Simulation summary

r2SCAN predicts that ZrFe4Al (F-43m, No. 216) has a log moment slope with log volume of 1.58 and a hydrostatic bulk modulus of 127 GPa.
r2SCAN gives Ba2LuIrO6 (Fm-3m, No. 225) a log moment slope with log volume of 0.06 and a hydrostatic bulk modulus of 158 GPa.
r2SCAN predicts that TaFeRuIr (Pmmm, No. 47) has a log moment slope with log volume of 1.48 and a hydrostatic bulk modulus of 243 GPa.
r2SCAN gives Co5Si (Cmmm, No. 65) a log moment slope with log volume of 0.73 and a hydrostatic bulk modulus of 182 GPa.